compound; symmetry; method; result
SrRhCuSb2; P4/nmm; r2SCAN; "Fermi-level DOS projected onto Sr 4d orbitals (per eV per Sr atom) 0.37; Fermi-level DOS projected onto Rh 4d orbitals (per eV per Rh atom) 1.21; Fermi-level DOS projected onto Cu 3d orbitals (per eV per Cu atom) 0.081; Fermi-level DOS projected onto Sb 5s orbitals (per eV per Sb atom) 0.043; Fermi-level DOS projected onto Sb 5p orbitals (per eV per Sb atom) 0.40"
HfNb8; C2/m; r2SCAN; "Fermi-level DOS projected onto Hf 5d orbitals (per eV per Hf atom) 1.16; Fermi-level DOS projected onto Nb 4d orbitals (per eV per Nb atom) 1.16"
Y5Ni6; Cmmm; r2SCAN; "Fermi-level DOS projected onto Y 4d orbitals (per eV per Y atom) 0.62; Fermi-level DOS projected onto Ni 3d orbitals (per eV per Ni atom) 0.53"
Sr6Si2ON; Fm-3m; r²SCAN+rVV10; "Fermi-level DOS projected onto Sr 4d orbitals (per eV per Sr atom) 0.33; Fermi-level DOS projected onto Si 3p orbitals (per eV per Si atom) 1.61; Fermi-level DOS projected onto O 2p orbitals (per eV per O atom) 0.017; Fermi-level DOS projected onto N 2p orbitals (per eV per N atom) 0.057"
La6As3TeS2; C2/m; r²SCAN+rVV10; Fermi-level DOS projected onto S 3p orbitals (per eV per S atom) 0.053
Ag2AsSe2S; Cmc21; r²SCAN+rVV10; "Fermi-level DOS projected onto Ag 4d orbitals (per eV per Ag atom) 0.12; Fermi-level DOS projected onto As 4s orbitals (per eV per As atom) 0.13; Fermi-level DOS projected onto As 4p orbitals (per eV per As atom) 0.11; Fermi-level DOS projected onto Se 4p orbitals (per eV per Se atom) 0.41; Fermi-level DOS projected onto S 3p orbitals (per eV per S atom) 0.28"
Os3Sn7; Im-3m; r2SCAN; "Fermi-level DOS projected onto Os 5d orbitals (per eV per Os atom) 0.74; Fermi-level DOS projected onto Sn 5s orbitals (per eV per Sn atom) 0.079; Fermi-level DOS projected onto Sn 5p orbitals (per eV per Sn atom) 0.37"
Y6Mg5Sb; Cmmm; r2SCAN; "Fermi-level DOS projected onto Y 4d orbitals (per eV per Y atom) 1.23; Fermi-level DOS projected onto Sb 5s orbitals (per eV per Sb atom) 0.006; Fermi-level DOS projected onto Sb 5p orbitals (per eV per Sb atom) 0.15"